We ran r2SCAN+rVV10 on antimony-121 Mössbauer spectra of Y6Sb3AsS2 (space group C2/m) and found that its site-averaged isomer shift δIS (rel. to InSb) is 1.60 mm/s.